Simulation summary

formula & space group & theory & result \\
\hline
Al$_4$Si$_{33}$C$_{36}$ & P1 & r²SCANh & unit cell volume 759.2 Å³; number of atoms in the cell 73 \\
Bi$_2$Mg$_2$Sr & P$\bar{3}$m1 & MACE-MPA-0 (machine-learned potential) & unit-cell volume (5 atoms) 162.9 Å³ \\
GaScZnSeS$_2$Te & P1 & DFT-PBEsol & volume of the conventional unit cell (Z = 1) 176.1 Å³; volume per atom 25.15 Å³ \\
galena (PbS) & Fm-3m & PET-OMat-S (machine-learned potential) & unit cell volume 216.4 Å³; number of atoms in the cell 8 \\
SbSI & C2/m & DFT (LDA) & unit-cell volume (12 atoms) 335.3 Å³; volume per atom 27.94 Å³ \\
Sn$_4$C$_3$Ge & Amm2 & rev-vdW-DF2 & conventional cell volume (Z = 2) 318.4 Å³ \\
Ge$_6$Se$_5$Te & C2/m & DFT-PBEsol & volume of the unit cell 532.7 Å³; number of atoms in the cell 24 \\
Ga2PAs & P4/mmm & DFT-PBEsol & unit cell volume (4 atoms) 70.38 Å³ \\